Within r2SCAN+U+rVV10, vanadium(III) oxybromide [Pmmn] (600 K) is found to have a frequency at 50% cumulative lattice thermal conductivity for 100 nm grains of 117 cm^-1 and a frequency at 90% cumulative lattice thermal conductivity for 100 nm grains of 458 cm^-1.
Within r²SCAN, Y2O(CN2)2 [C2/c] (300 K) is found to have a frequency at 50% cumulative lattice thermal conductivity for 100 nm grains of 84 cm^-1 and a frequency at 90% cumulative lattice thermal conductivity for 100 nm grains of 230 cm^-1.
Mn3CrS6 [R-3] (300 K) was studied in r²SCAN, where its frequency at 50% cumulative lattice thermal conductivity for 100 nm grains equals 69 cm^-1 and its frequency at 90% cumulative lattice thermal conductivity for 100 nm grains equals 192 cm^-1.
Within r2SCAN+U, ZnInMoO4 [Imma] (300 K) is found to have a frequency at 50% cumulative lattice thermal conductivity for 100 nm grains of 83 cm^-1 and a frequency at 90% cumulative lattice thermal conductivity for 100 nm grains of 186 cm^-1.
CuInGeS4 [I-4] (300 K) was studied in r²SCAN, where its frequency at 50% cumulative lattice thermal conductivity for 100 nm grains equals 50 cm^-1 and its frequency at 90% cumulative lattice thermal conductivity for 100 nm grains equals 71 cm^-1.
Within r2SCAN+U, molybdenum trifluoride [R-3c] (600 K) is found to have a frequency at 50% cumulative lattice thermal conductivity for 100 nm grains of 70 cm^-1 and a frequency at 90% cumulative lattice thermal conductivity for 100 nm grains of 280 cm^-1.
Within r²SCAN, SmEr3S6 [P21/m] (300 K) is found to have a frequency at 50% cumulative lattice thermal conductivity for 100 nm grains of 58 cm^-1 and a frequency at 90% cumulative lattice thermal conductivity for 100 nm grains of 112 cm^-1.
Within r2SCAN+rVV10, ordered Mg0.5Hg0.5Te [I-42d] (300 K) is found to have a frequency at 50% cumulative lattice thermal conductivity for 100 nm grains of 31 cm^-1 and a frequency at 90% cumulative lattice thermal conductivity for 100 nm grains of 79 cm^-1.
Within r²SCAN, CeRu4P12 [Im-3] (300 K) is found to have a frequency at 50% cumulative lattice thermal conductivity for 100 nm grains of 130 cm^-1 and a frequency at 90% cumulative lattice thermal conductivity for 100 nm grains of 270 cm^-1.
SrGeF [R-3m] (at 600 K) was studied in r²SCAN, where its frequency at 50% cumulative lattice thermal conductivity for 100 nm grains equals 76 cm^-1 and its frequency at 90% cumulative lattice thermal conductivity for 100 nm grains equals 133 cm^-1.
K6CoS4 [P63mc] (300 K) was studied in r2SCAN+rVV10, where its frequency at 50% cumulative lattice thermal conductivity for 100 nm grains equals 40 cm^-1 and its frequency at 90% cumulative lattice thermal conductivity for 100 nm grains equals 118 cm^-1.
manganese(III) phosphate [C2/c] (300 K) was studied in r2SCAN+U, where its frequency at 50% cumulative lattice thermal conductivity for 100 nm grains equals 112 cm^-1 and its frequency at 90% cumulative lattice thermal conductivity for 100 nm grains equals 319 cm^-1.
ScAlWO6 [P-31c] (at 600 K) was studied in r²SCAN, where its frequency at 50% cumulative lattice thermal conductivity for 100 nm grains equals 81 cm^-1 and its frequency at 90% cumulative lattice thermal conductivity for 100 nm grains equals 264 cm^-1.
Within r2SCAN+U, CrMoO3 [R-3] (600 K) is found to have a frequency at 50% cumulative lattice thermal conductivity for 100 nm grains of 109 cm^-1 and a frequency at 90% cumulative lattice thermal conductivity for 100 nm grains of 244 cm^-1.
Within r²SCAN, BaPtTeO6 [P312] (300 K) is found to have a frequency at 50% cumulative lattice thermal conductivity for 100 nm grains of 79 cm^-1 and a frequency at 90% cumulative lattice thermal conductivity for 100 nm grains of 212 cm^-1.
Bi2GeSe4 [R3m] (300 K) was studied in r2SCAN+rVV10, where its frequency at 50% cumulative lattice thermal conductivity for 100 nm grains equals 47 cm^-1 and its frequency at 90% cumulative lattice thermal conductivity for 100 nm grains equals 92 cm^-1.